r2SCAN+rVV10 predicts that Rb4Y3PuTe8 in #166 has a volume of 37.2 Å³ per atom.
PBEsol predicts that ZrCdGa2 in #123 (1.5 GPa) has a volume of 17.5 Å³ per atom.
r2SCAN predicts that YNbFe10 in #47 has a volume of 14.0 Å³ per atom.
r2SCAN gives Ag2ZnIn2S5 in #8 a volume of 23.5 Å³ per atom.
PET-OMat-S (machine-learned potential) predicts that KRbCd2Co2Cl12 in #5 has a volume of 28.9 Å³ per atom.
r2SCAN+U gives La8Ti5ReO24 in #148 a volume of 12.4 Å³ per atom.
r2SCAN predicts that LaMg2H7 in #92 has a volume of 9.6 Å³ per atom.
r2SCAN gives RaIn4Se7 in #7 a volume of 31.4 Å³ per atom.